DFT results

* Sc2(SO4)3 (R-3c), electrons: r2SCAN + spin-orbit coupling (remark: The electrons are so heavy that they may hop rather than move in bands, which the calculation assumes) S at carrier concentration 1e+18 cm⁻³ and T = 600 K -837 μV/K, S at carrier concentration 1e+19 cm⁻³ and T = 600 K -639 μV/K, S at carrier concentration 1e+20 cm⁻³ and T = 600 K -441 μV/K, S at carrier concentration 1e+21 cm⁻³ and T = 600 K -247 μV/K
* rhombohedral Ag₄EuSb₂ (R3̄m, #166): r2SCAN meta-GGA per-atom electron population of the occupied Eu(5d) states 1.7, per-atom electron population of the occupied Eu(4f) states 6.9, DOS-weighted average of E − E_F over occupied Eu 4f states -0.35 eV, per-atom electron population of the occupied Ag(4d) states 9.9, DOS-weighted average of E − E_F over occupied Ag 4d states -5.13 eV, per-atom electron population of the occupied Sb(5s) states 1.6
* NiO2 (P63mc), sheet, 3 layers: rVV10 cleavage energy 0.5 J/m^2
* tetragonal BiGa₂Y (P4/mmm, #123): r2SCAN meta-GGA Y 4d projected DOS at the Fermi level (states/eV per Y atom) 0.32, Ga 4s projected DOS at the Fermi level (states/eV per Ga atom) 0.060, Ga 4p projected DOS at the Fermi level (states/eV per Ga atom) 0.20, Bi 6s projected DOS at the Fermi level (states/eV per Bi atom) 0.033, Bi 6p projected DOS at the Fermi level (states/eV per Bi atom) 0.18
* monoclinic CsGeS₄Sc (P2₁/m, #11): r2SCAN + spin-orbit coupling spin-orbit-induced spin splitting in the valence band 0.00 meV, spin-splitting parameter α of the valence band 0.00 eV Å, spin-splitting energy ΔE (CB) 0.00 meV, conduction-band spin-splitting coefficient α 0.00 eV Å
* monoclinic Ag₂AsCs₃PRb (Pm, #6): r2SCAN meta-GGA mean atomic volume 35 Å^3/atom
* Hg2BeTe3 (Imm2): TASK calculated E_g^dir − E_g (TASK) 0.00 eV
* orthorhombic Al₂Ba₂Te₅ (Cmc2₁, #36): r2SCAN meta-GGA magnetization M 0.0 μ_B/atom
* monoclinic C₄H₆B₁₂Cs₂I₁₂N₂ (C2/m, #12): HSE06 hybrid DFT calculated minimum vertical gap between the valence and conduction bands 2.98 eV, calculated E_gap with SO coupling 2.67 eV, calculated spin-orbit-corrected direct band-gap energy 2.89 eV
* MnIr3 (P63/mmc): r2SCAN meta-GGA bulk modulus K 281 GPa
* amorphous InGeSe (atomic ratio In:Ge:Se = 6:23:71): r2SCAN+rVV10 (remark: a learned potential made the glass) site-averaged Ge Born charge 2.40 e, site-averaged In Born charge 2.81 e, site-averaged Se Born charge -1.02 e
* Cs2Ag2HfS4 (C222): r2SCAN+rVV10 (remark: without LO-TO splitting) highest-frequency Γ mode without LO–TO splitting 370 1/cm
* orthorhombic HLa₂LiO₃ (Immm, #71), free carriers (electrons): HSE06 + spin-orbit coupling S at carrier concentration 1e+18 cm⁻³ and T = 600 K -589 μV/K, S at carrier concentration 1e+19 cm⁻³ and T = 600 K -391 μV/K, S at carrier concentration 1e+20 cm⁻³ and T = 600 K -200 μV/K, S at carrier concentration 1e+21 cm⁻³ and T = 600 K -47 μV/K
* B2AsP (I-42d): r2SCAN meta-GGA (remark: without LO-TO splitting) highest-frequency Γ mode without LO–TO splitting 791 1/cm
* monoclinic Te₃Ti(100) surface (P2₁/m, #11): optB86b-vdW work function Φ 4.8 eV
* orthorhombic AgZn₃(100) surface (Pmmn, #59): r2SCAN meta-GGA work function Φ 4.3 eV